DFT results

We ran r2SCAN+SOC on the (010) surface of Hf2Ti3Ge4 in P21/c (10.3 Å film) and found that its density of states within about 0.2 eV of the Fermi energy is 0.686 states/eV per atom.

When SrLaAl3O7 in Cmm2 is calculated with r2SCAN meta-GGA, the bulk modulus B0 is 119 GPa.

When CuMoO4 in Cmcm is calculated with r2SCAN meta-GGA (remark: without LO-TO splitting), the top zone-centre optical mode is 970 1/cm.

We ran r2SCAN+rVV10 on trigonal MgI2(0001) on an α-Zn2SiO4(11-20) substrate and found that its work of separation is 0.208 J/m², its shortest interatomic distance across the interface is 2.98 Å and its interface dipole Δ is -0.416 eV.

We ran r2SCAN meta-GGA on CoPdPt2 in R-3m and found that its optical reflectivity R at 450 nm is 66 %, its optical reflectivity R at 550 nm is 67 %, its optical reflectivity R at 633 nm is 73 % and its optical reflectivity R at 650 nm is 74 %.

When Rb2OsCl5F in I4mm is calculated with r2SCAN+rVV10, the average spin moment per Os atom including induced moments is 2 μ_B.

When Nb6Cd3Ag in Amm2 is calculated with DFT (PBEsol), the volume is 18 Å³ per atom.

We ran HSE06 hybrid DFT on KGaTe2 in Cccm and found that its electron band mass is 0.91 m0.

We ran PET-OMat-S (machine-learned potential) on Sc2Ga4AlInO12 in C2 (uniaxial strain ∥ [100]: +2%, transverse dimensions constant) and found that its strain-induced change in total energy is 3.120 meV/atom and its uniaxial stress (+ tensile, − compressive) is 4.239 GPa.

When Cs2PbZn2S4 in C2/m is calculated with PET-OMat-S (machine-learned potential), the volume is 29 Å³ per atom.

We ran r2SCAN meta-GGA on Mn2B in I4/mcm (-1% biaxial strain in the (100) plane) and found that its lowest zone-center optical phonon frequency (negative if imaginary) is 245.5 1/cm.

When a-Si0.22As0.08Te0.7 is calculated with r2SCAN with HSE06's shift (remark: a learned potential made the glass), the index of refraction at 1550 nm is 3.727.

When Ta10Ga6N in P-31m is calculated with r2SCAN meta-GGA, the shortest Ta–N bond length is 2.22 Å, the shortest Ta–Ta distance is 2.62 Å and the shortest Ta–Ga bond length is 2.67 Å.

When the N–Al complex (NO–AlLa) in A-type La2O3 is calculated with HSE06 hybrid DFT (remark: N_O(+4) may not be converged), the association energy (energy released on pairing) for (Al(La)–N(O))⁴⁺ formed from Al(La)⁰ + N(O)⁴⁺ is 1.49 eV.

We ran r2SCAN+rVV10 on BaSn2P2 in R-3m and found that its magnetization M is 0.0 μB per atom.

We ran r2SCAN meta-GGA on Ho3CuSiSe7 in P63 and found that its Ho 5d PDOS per atom integrated over occupied states is 1.8, its Cu 3d PDOS per atom integrated over occupied states is 9.7, its centre of gravity of the occupied Cu 3d states with respect to the top of the valence band is -1.82 eV, its Si 3p PDOS per atom integrated over occupied states is 2.3, its Se 4p PDOS per atom integrated over occupied states is 4.6 and its centre of gravity of the occupied Se 4p states with respect to the top of the valence band is -2.70 eV.